DFT results

At the DFT (r2SCAN) level, PdSiY [Imm2, No. 44] shows a plasma frequency of 3.08 eV, a rms Fermi velocity of 4.51 ×10⁵ m/s, a resistivity times mean free path of 25.8 ×10⁻¹⁶ Ω m², a lowest plasma frequency of 2.04 eV, a highest plasma frequency of 4.18 eV and a resistivity times mean free path along best axis of 13.1 ×10⁻¹⁶ Ω m². According to DFT (r2SCAN), HfMgS$_{4}$Sc [Imma, No. 74] has a plasma frequency of 2.85 eV, a rms Fermi velocity of 4.27 ×10⁵ m/s, a resistivity times mean free path of 26.7 ×10⁻¹⁶ Ω m², a lowest plasma frequency of 2.35 eV, a highest plasma frequency of 3.45 eV and a resistivity times mean free path along best axis of 19.1 ×10⁻¹⁶ Ω m². At the DFT (r2SCAN) level, CaIn$_{3}$ [I4/mmm, No. 139] shows a plasma frequency of 6.89 eV, a rms Fermi velocity of 9.93 ×10⁵ m/s, a resistivity times mean free path of 11.0 ×10⁻¹⁶ Ω m², a lowest plasma frequency of 6.55 eV, a highest plasma frequency of 7.52 eV and a resistivity times mean free path along best axis of 9.30 ×10⁻¹⁶ Ω m². According to DFT (r2SCAN), CuGaNb$_{6}$ [Pm-3, No. 200] has a plasma frequency of 4.03 eV, a rms Fermi velocity of 2.82 ×10⁵ m/s and a resistivity times mean free path of 9.62 ×10⁻¹⁶ Ω m². According to DFT (r2SCAN), BiLa$_{12}$Ni$_{6}$ [Im-3, No. 204] has a plasma frequency of 1.94 eV, a rms Fermi velocity of 1.81 ×10⁵ m/s and a resistivity times mean free path of 26.7 ×10⁻¹⁶ Ω m². According to DFT (r2SCAN), BaCu$_{8}$P$_{4}$ [I4/m, No. 87] has a plasma frequency of 3.37 eV, a rms Fermi velocity of 4.74 ×10⁵ m/s, a resistivity times mean free path of 21.3 ×10⁻¹⁶ Ω m², a lowest plasma frequency of 2.69 eV, a highest plasma frequency of 4.43 eV and a resistivity times mean free path along best axis of 12.5 ×10⁻¹⁶ Ω m². At the DFT (r2SCAN) level, Ag$_{2}$F$_{9}$PdRb$_{3}$ [P-3m1, No. 164] shows a plasma frequency of 1.68 eV, a rms Fermi velocity of 3.43 ×10⁵ m/s, a resistivity times mean free path of 62.6 ×10⁻¹⁶ Ω m², a lowest plasma frequency of 1.66 eV, a highest plasma frequency of 1.73 eV and a resistivity times mean free path along best axis of 62.3 ×10⁻¹⁶ Ω m². According to DFT (r2SCAN), CuNiPdPt [I-4m2, No. 119] has a plasma frequency of 5.46 eV, a rms Fermi velocity of 4.60 ×10⁵ m/s, a resistivity times mean free path of 10.2 ×10⁻¹⁶ Ω m², a lowest plasma frequency of 5.11 eV, a highest plasma frequency of 5.62 eV and a resistivity times mean free path along best axis of 9.32 ×10⁻¹⁶ Ω m². At the DFT (r2SCAN) level, Au$_{3}$BaSi$_{2}$ [C2/m, No. 12] shows a plasma frequency of 3.27 eV, a rms Fermi velocity of 6.28 ×10⁵ m/s, a resistivity times mean free path of 30.4 ×10⁻¹⁶ Ω m², a lowest plasma frequency of 2.84 eV, a highest plasma frequency of 3.87 eV and a resistivity times mean free path along best axis of 22.8 ×10⁻¹⁶ Ω m². According to r2SCAN+rVV10, NbTe3 [P21/m] has a plasma frequency of 3.88 eV, a rms Fermi velocity of 6.65 ×10⁵ m/s, a resistivity times mean free path of 24.5 ×10⁻¹⁶ Ω m², a lowest plasma frequency of 1.05 eV, a highest plasma frequency of 6.00 eV and a resistivity times mean free path along best axis of 12.1 ×10⁻¹⁶ Ω m². At the DFT (r2SCAN) level, Ba3Pd2Ga4 [P-6m2] shows a plasma frequency of 3.28 eV, a rms Fermi velocity of 4.47 ×10⁵ m/s, a resistivity times mean free path of 24.2 ×10⁻¹⁶ Ω m², a lowest plasma frequency of 1.25 eV, a highest plasma frequency of 3.92 eV and a resistivity times mean free path along best axis of 17.6 ×10⁻¹⁶ Ω m². According to DFT (r2SCAN), MnNi$_{12}$Si$_{3}$ [P4/mmm, No. 123] has a plasma frequency of 2.62 eV, a rms Fermi velocity of 2.13 ×10⁵ m/s, a resistivity times mean free path of 18.7 ×10⁻¹⁶ Ω m², a lowest plasma frequency of 2.25 eV, a highest plasma frequency of 2.79 eV and a resistivity times mean free path along best axis of 17.1 ×10⁻¹⁶ Ω m². According to DFT (r2SCAN), Au$_{4}$Ca$_{2}$SnZn$_{3}$ [P-4m2, No. 115] has a plasma frequency of 4.87 eV, a rms Fermi velocity of 6.82 ×10⁵ m/s, a resistivity times mean free path of 15.6 ×10⁻¹⁶ Ω m², a lowest plasma frequency of 3.77 eV, a highest plasma frequency of 5.33 eV and a resistivity times mean free path along best axis of 12.8 ×10⁻¹⁶ Ω m². At the DFT (r2SCAN) level, C$_{3}$Hf$_{4}$N$_{2}$Sc [R-3m, No. 166] shows a plasma frequency of 4.21 eV, a rms Fermi velocity of 7.57 ×10⁵ m/s, a resistivity times mean free path of 22.0 ×10⁻¹⁶ Ω m², a lowest plasma frequency of 3.11 eV, a highest plasma frequency of 4.67 eV and a resistivity times mean free path along best axis of 18.7 ×10⁻¹⁶ Ω m². At the DFT (r2SCAN) level, Ag$_{6}$Ca$_{3}$Sn$_{5}$ [Immm, No. 71] shows a plasma frequency of 4.18 eV, a rms Fermi velocity of 6.29 ×10⁵ m/s, a resistivity times mean free path of 19.5 ×10⁻¹⁶ Ω m², a lowest plasma frequency of 3.33 eV, a highest plasma frequency of 5.02 eV and a resistivity times mean free path along best axis of 15.7 ×10⁻¹⁶ Ω m². At the DFT (r2SCAN) level, inverse Heusler Fe$_{2}$RuSi shows a plasma frequency of 4.73 eV, a rms Fermi velocity of 4.73 ×10⁵ m/s, a resistivity times mean free path of 11.5 ×10⁻¹⁶ Ω m² and a spin polarisation of current of 24 %.